DFT results

According to r2SCAN+rVV10, Br$_{6}$Ge$_{2}$Ra in R32, rhombohedral has a D$_{calc}$ of 4.59 g/cm^3, a decomposition energy ΔE$_{d}$ (compound minus competing phases) of 81 meV atom⁻¹ and an atomisation energy per atom of 3.21 eV atom⁻¹. At the r2SCAN meta-GGA level, Heusler Fe2TiSn in Fm-3m shows a D$_{calc}$ of 8.01 g/cm^3, an atomisation energy per atom of 4.43 eV atom⁻¹ and an electronic DOS g(E$_{F}$) of 0.552 per eV per atom.